{"formula": "Ne", "sg": "Im-3m", "xc": "TASK", "conduction-band effective mass [m0]": 0.79, "experimental value": "Ne (solid, Fm-3m): electron mass = 0.5 m_e (from Wannier series of methyl iodide impurity, impurity absorption spectra)"}
{"formula": "BiS2", "sg": "C2/m", "case": "(31-2) surface", "xc": "r2SCAN+rVV10", "γ_surf [J/m^2]": 0.5}
{"formula": "C10H16Cl2N4O8", "sg": "P-1", "xc": "r2SCAN+rVV10", "energy above the ground-state hull [meV/atom]": 593, "atomization energy per atom [eV atom⁻¹]": 4.15, "density ρ [g/cm3]": 1.77}
{"formula": "C10H2Cl4F3NO2", "sg": "P-1", "xc": "r2SCAN+rVV10", "conduction-band effective mass [m0]": 20.00}
{"formula": "Pr(SO4)Cl", "sg": "P21/c", "case": "(010) surface, ending in O (out of SO2) over Cl, SO (out of SO2), O, O, Pr, Pr, O, O and SO2, from the bulk band edges", "xc": "HSE06", "remark": "4f levels left out", "E_vac − E_CBM [eV]": 3.2}
{"formula": "PaS4I", "sg": "P21/m", "xc": "r2SCAN+rVV10", "formation energy per atom [eV atom⁻¹]": -1.0}
{"formula": "Ta5Nb6Sb", "sg": "Immm", "xc": "r2SCAN", "V_zz at the Sb nucleus [×10²¹ V/m²]": 3.16, "η_Q(Sb)": 0.67, "Sb quadrupolar coupling magnitude [MHz]": 41.5, "Sb NQR frequency ν_NQR (highest line) [MHz]": 11.6}
{"formula": "Sn4AuCu3La2", "sg": "P-4m2", "xc": "r2SCAN", "N(E_F) [per eV per atom]": 0.37}
{"formula": "Zn11RhLa", "sg": "P-1", "case": "H(i) (q = 0) center, 26-atom cell, from the pure elements", "xc": "r2SCAN+D3(BJ)", "energy of formation [eV]": 0.2}
{"formula": "AlZn2Ba", "sg": "R-3m", "xc": "PBEsol", "softest optical mode frequency at q = 0 (negative if unstable) [cm⁻¹]": 78.59, "phonon-limited in-plane resistivity ρ_ab at 300 K [uOhm cm]": 30.40, "phonon-limited resistivity along the c axis at 300 K [uOhm cm]": 73.06, "electron-phonon coupling constant λ": 0.783, "300 K electron mean free path [nm]": 4.008}
{"formula": "Co2Ca2BSi", "sg": "C2/m", "xc": "r2SCAN", "a [Å]": 7.162, "unit-cell edge length b [Å]": 9.054, "lattice parameter c [Å]": 3.908, "density ρ [g/cm3]": 3.706, "⟨d_NN⟩ [Å]": 2.166, "average distance d_avg from B to the 2 nearest atoms [Å]": 1.811}
{"formula": "Co3Y4C5", "sg": "C2/m", "xc": "r2SCAN", "formation energy per atom [eV atom⁻¹]": -0.3}
{"formula": "RuPb2Cl8", "sg": "C2/m", "xc": "r2SCAN+rVV10 shifted to the HSE06 gap", "calculated blueshift of the absorption onset from the bandgap [eV]": 0.09, "photon energy at which the direct absorption coefficient reaches 10 μm⁻¹ [eV]": 2.82, "linear absorption coefficient (direct transitions, 589 nm) [per μm]": 1.8, "maximum theoretical PV efficiency for a 0.5-micrometer-thick absorber (direct absorption only) [%]": 18.4}
{"formula": "ordered In0.5Al0.5P", "sg": "P-4m2", "xc": "r2SCAN", "remark": "signs depend on the cell's orientation", "piezoelectric stress constant (e15) [C/m2]": -0.01, "piezoelectric stress constant (e31) [C/m2]": -0.03}
{"formula": "Sn2BiScPb2O9", "sg": "Cmmm", "xc": "BLYP", "conduction-band effective mass [m0]": 0.45}
{"formula": "CuGaO2 (01-12)/NiO (100) heterointerface", "xc": "r2SCAN+rVV10 with HSE06 band edges", "valence band discontinuity ΔE_v (positive if higher in CuGaO2) [eV]": 1.07, "conduction band discontinuity ΔE_c (positive if higher in CuGaO2) [eV]": -1.12}
{"formula": "tetragonal TiPbO3", "case": "vanadium-for-titanium substitution, 25% V", "xc": "LDA+U", "net spin magnetic moment per cell [μB]": 1, "largest local magnetic moment (spin contribution) [μB]": 0.991}
{"formula": "AlLaTe2", "sg": "Pm", "case": "-2.4% uniaxial strain along [001]", "xc": "HSE06", "softest optical mode frequency at q = 0 (negative if unstable) [cm⁻¹]": 76.23}
{"formula": "InGaZnO4", "sg": "P2/m", "case": "F on O's site next to W on In's site, an ordered alloy", "xc": "PBE0", "remark": "F_O–W_In(+4) may not be converged", "(+3/+4) defect level above the top of the valence band [eV]": 2.03}
{"formula": "AgPdBa", "sg": "C2/m", "xc": "r2SCAN", "Ba 5p PDOS per atom integrated over occupied states": 6.0, "DOS-weighted average of E − E_F over occupied Ba 5p states [eV]": -13.99, "Pd 4d PDOS per atom integrated over occupied states": 9.6, "DOS-weighted average of E − E_F over occupied Pd 4d states [eV]": -2.50, "Ag 4d PDOS per atom integrated over occupied states": 9.9, "DOS-weighted average of E − E_F over occupied Ag 4d states [eV]": -4.80}
{"formula": "PdTiGe", "sg": "Pnma", "xc": "r2SCAN+SOC", "remark": "The undoped crystal's own electrons and holes change the coefficient by 10 μV/K or more up to 10²⁰ per cm³ at 300 K, up to 10²¹ at 600 K and up to 10²¹ at 900 K, and the second set's often at heavier doping and lower temperature too. Those values hang on the overlap, and on giving electrons and holes the same relaxation time. HSE06 gives these bands no gap", "intrinsic S_cc(300 K) [μV K⁻¹]": 23, "intrinsic S_cc(600 K) [μV K⁻¹]": 11, "intrinsic S_cc(900 K) [μV K⁻¹]": -7}
{"formula": "Pt14PdAs", "sg": "Amm2", "xc": "r2SCAN", "Drude plasma frequency [eV]": 6.26, "root-mean-square Fermi velocity [×10⁵ m/s]": 4.67, "resistivity–mean free path product (ρλ) [×10⁻¹⁶ Ω m²]": 6.44, "plasma frequency along the direction where it is lowest [eV]": 5.65, "maximum plasma frequency [eV]": 6.58, "ρ_0λ along the best axis [×10⁻¹⁶ Ω m²]": 5.92}
{"formula": "Mg3Rb4H10", "sg": "Cmce", "case": "n-type conduction", "xc": "r2SCAN+SOC", "maximum PF/τ at 300 K with a Seebeck coefficient of at least 100 μV/K in magnitude [×10¹⁰ W/(m K² s)]": 7.1}
{"formula": "AcMoB2O6", "sg": "R-3", "xc": "HSE06", "maximum absolute local magnetic moment on Mo (atomic-sphere integration) [μB]": 1.79}
{"formula": "ordered Sn0.3Ge0.6Si0.1", "sg": "R3m", "xc": "PBEsol", "remark": "without LO-TO splitting", "top zone-centre optical mode [cm⁻¹]": 365}
{"formula": "ReAg3Br2F6", "sg": "C2/m", "xc": "r2SCAN", "energy above the ground-state hull [meV/atom]": 0.0, "atomization energy per atom [eV atom⁻¹]": 3.55, "density ρ [g/cm3]": 5.78, "formation enthalpy with spin-orbit coupling [eV atom⁻¹]": -1.539}
{"formula": "Ga2TeS2", "sg": "Cc", "case": "Te(Ga) center, site 4a at 0 0.07 0, in the growth that favours it most", "xc": "r2SCAN+rVV10 with HSE06 band edges", "formation energy at the VBM for charge state -3 [eV]": 8.08}
{"formula": "Sn2InMg7", "sg": "I4/mmm", "xc": "r2SCAN", "N_5s(E_F) of In in states/(eV·In atom)": 0.025, "N_5p(E_F) of In in states/(eV·In atom)": 0.11, "N_5s(E_F) of Sn in states/(eV·Sn atom)": 0.012, "N_5p(E_F) of Sn in states/(eV·Sn atom)": 0.069}
{"formula": "ZnZr4Sc", "sg": "P4/mmm", "xc": "r2SCAN", "Sc 3d PDOS per atom integrated over occupied states": 1.8, "DOS-weighted average of E − E_F over occupied Sc 3d states [eV]": -1.05, "Zr 4d PDOS per atom integrated over occupied states": 3.2, "DOS-weighted average of E − E_F over occupied Zr 4d states [eV]": -1.45, "Zn 3d PDOS per atom integrated over occupied states": 9.9, "DOS-weighted average of E − E_F over occupied Zn 3d states [eV]": -7.34}
{"formula": "NbK3Se4", "sg": "Pnma", "case": "F(Se) center, site 8d at 0.17 0.57 0.95, in the growth that favours it most", "xc": "r2SCAN+rVV10 with HSE06 band edges", "remark": "further charges may be stable", "formation energy at the VBM for charge state +1 [eV]": -0.49, "formation energy at the VBM for charge state 0 [eV]": 1.12}
{"formula": "Ti2HfO5", "sg": "Cmcm", "xc": "HSE06", "calculated smallest direct gap [eV]": 2.24, "density ρ [g/cm3]": 5.81}
{"formula": "Ca2Rh2ZnSn3", "sg": "Cm", "xc": "r2SCAN", "unscreened plasma energy of the conduction electrons [eV]": 4.14, "unscreened plasma energy (minimum over polarisation directions) [eV]": 3.47, "lowest bulk plasmon energy [eV]": 13.08, "quasi-static Q_LSPR (−ε_1/ε_2) at 633 nm": 0.10, "fraction of incident sunlight absorbed by an opaque specimen [%]": 43, "daylight transmission at 10 nm thickness [%]": 35}